Simulation summary

Within r2SCAN+rVV10, Pb6Bi3Nb5Se19 in Amm2 is found to have a unit cell volume (Z = 2) of 1655 Å³.
Within r2SCAN+rVV10, Cd₃LaP₃ in P6₃/mmc is found to have a unit cell volume of 336.8 Å³, a number of atoms in the cell of 14 and a volume per atom of 24.06 Å³.
Within PBEsol, rock-salt SnSe in Fm-3m is found to have a unit cell volume of 208.6 Å³, a number of atoms in the cell of 8 and a volume per atom of 26.07 Å³.
CaScCu2Si2 in P-3m1 was studied in MACE-MPA-0 (machine-learned potential), where its unit cell volume (6 atoms) equals 107.6 Å³.
Within PET-MAD-S 1.6 (machine-learned potential), HgCd₂Zn₂Se₅ in P3m1 is found to have a unit cell volume of 530.7 Å³ and a number of formula units Z of 2.
NaZr2S3 in P-3m1 was studied in r²SCAN, where its unit cell volume (Z = 1) equals 115.7 Å³.
Within PET-OMat-S (machine-learned potential), Bi₅InHg₂ in Cm (remark: doubtful: it relaxed to a cell whose proportions differ from the given one's by over 8%) is found to have a unit cell volume of 508.2 Å³ and a number of atoms in the cell of 16.
Within r2SCAN+SOC, ZnMg₅Se₂Te₄ in P3m1 is found to have a unit cell volume (12 atoms) of 363.7 Å³.
Within PET-OMAD-S (machine-learned potential), Sc₂Y₂As₃S in Cmmm is found to have a unit cell volume (Z = 2) of 340.5 Å³.
Within r²SCAN, Lu10Mn12CuC18 in R3m is found to have a unit cell volume (hexagonal axes, 123 atoms) of 1503 Å³.
Within r²SCAN, SnCd₄Ge₃As₈ in I4̄m2 is found to have a unit cell volume of 837.8 Å³ and a number of formula units Z of 2.
Within r²SCAN, GaPtV in Cmmm is found to have a unit cell volume (Z = 4) of 173.5 Å³.
Within EAM (force field), Mo₇Ti in P2/m is found to have a unit cell volume of 126.6 Å³ and a number of formula units Z of 1.
WS₃ in Pm3̄m was studied in r²SCAN, where its unit cell volume (Z = 1) equals 101.2 Å³.
Bi2Ti2O7 in P41 was studied in r2SCANh, where its unit cell volume equals 568.0 Å³ and its number of formula units Z equals 4.
Within r²SCAN, Y₃LaSb₄ in Pm3̄m is found to have a unit cell volume of 250.8 Å³ and a number of formula units Z of 1.
Ni₂PdFeN in P4/mmm was studied in MACE-MPA-0 (machine-learned potential), where its unit cell volume (5 atoms) equals 55.08 Å³ and its volume per atom equals 11.02 Å³.
Within PBEsol, TaW6 in I4/mmm is found to have a unit cell volume of 223.0 Å³ and a number of atoms in the cell of 14.
Within LDA, NiMoTi in I4mm is found to have a unit cell volume (Z = 2) of 79.82 Å³.
Tl-2212 (Cu₂CaBa₂Tl₂O₈) was studied in vdW-DF-cx, where its unit cell volume (30 atoms) equals 436.5 Å³.
AuCuTi₂Si₂ in P4̄m2 was studied in r²SCAN, where its unit cell volume (Z = 1) equals 89.52 Å³.
Ga₃KGe in I4mm was studied in r2SCAN+rVV10, where its unit cell volume (10 atoms) equals 213.0 Å³.
Cu₇Ni in Cmmm was studied in GFN1-xTB (tight binding), where its unit cell volume equals 218.1 Å³ and its number of atoms in the cell equals 16.
Within r2SCAN+D3(BJ), Al₈Nb in I4/mmm is found to have a unit cell volume of 284.1 Å³ and a number of formula units Z of 2.
Within AM05, stishovite (SiO₂) is found to have a unit cell volume of 47.19 Å³ and a number of formula units Z of 2.
Within r²SCAN, VSe2I2 in C2/m is found to have a unit cell volume (Z = 4) of 630.2 Å³.
Cd5Hg7S10Se2 in Pm was studied in Stillinger-Weber (force field), where its unit cell volume (24 atoms) equals 611.3 Å³ and its volume per atom equals 25.47 Å³.
beta-Sn was studied in PBEsol, where its unit cell volume (4 atoms) equals 107.1 Å³.
Within LDA, WTa in Cmmm is found to have a unit cell volume of 64.80 Å³ and a number of atoms in the cell of 4.
Within PBEsol, Ti2W5 in R-3m is found to have a unit cell volume (hexagonal axes) of 326.5 Å³ and a number of atoms in the cell of 21.
Ti₄Sr₃BaO₁₂ in Amm2 was studied in r²SCAN, where its unit cell volume (40 atoms) equals 489.1 Å³ and its volume per atom equals 12.23 Å³.
Within rigid-ion Morse (force field), ZrAl₂BaO₆ in P2₁/m is found to have a unit cell volume (20 atoms) of 266.5 Å³ and a volume per atom of 13.32 Å³.